First-principles data

PbAs2O6 (P-31m, #162), Pb_i
functional: r2SCAN with HSE06 band edges
remark: further charges may be stable
emission FWHM at 300 K for hole capture in charge state +1: 0.53 eV

karrooite (magnesium dititanate), Cl_O, site 8f at 0 0.05 0.11
functional: r2SCAN with HSE06 band edges
remark: further charges may be stable
emission FWHM at 300 K for hole capture in charge state 0: 0.60 eV

monoclinic digallium triselenide, Zn_Ga, site 4a at 0 0.09 0
functional: r2SCAN with HSE06 band edges
remark: further charges may be stable
emission FWHM at 300 K for electron capture in charge state 0: 0.27 eV

Al2Mg2Se5 (P-3m1, #164), V_Al
functional: r2SCAN+rVV10 with HSE06 band edges
emission FWHM at 300 K for hole capture in charge state -3: 0.29 eV

dysprosium orthoniobate (I4_1/a, #88), Cl_O
functional: r2SCAN with HSE06 band edges
emission FWHM at 300 K for hole capture in charge state 0: 0.63 eV

barium copper sulfide fluoride (P4/nmm, #129), V_S
functional: r2SCAN with HSE06 band edges
remark: further charges may be stable
emission FWHM at 300 K for electron capture in charge state +2: 0.41 eV

collinsite (Ca2Mg(PO4)2·2H2O), Mg_Ca
functional: r2SCAN with HSE06 band edges
remark: further charges may be stable
emission FWHM at 300 K for electron capture in charge state +1: 0.88 eV

dimagnesium titanate (P4_122, #91), V_Mg, site 4a at 0 0.25 0
functional: r2SCAN with HSE06 band edges
emission FWHM at 300 K for electron capture in charge state -1: 0.78 eV

SnPtCa2O6 (P2_1/c, #14), Er_Ca
functional: r2SCAN with HSE06 band edges
remark: further charges may be stable
emission FWHM at 300 K for hole capture in charge state 0: 0.58 eV

3R-molybdenum sulfoselenide (R3m, #160), Cr_Mo
functional: r2SCAN+rVV10 with HSE06 band edges
emission FWHM at 300 K for hole capture in charge state -1: 0.28 eV

BaZn2P2O8 (P2_1/c, #14), Li_Zn, site 4e at 0.43 0.07 0.71
functional: r2SCAN with HSE06 band edges
remark: further charges may be stable
emission FWHM at 300 K for electron capture in charge state 0: 0.82 eV

niobium trisulphide (P2_1/c, #14), O_S, site 4e at 0.38 0.16 0.59
functional: r2SCAN+rVV10 with HSE06 band edges
emission FWHM at 300 K for electron capture in charge state +1: 0.30 eV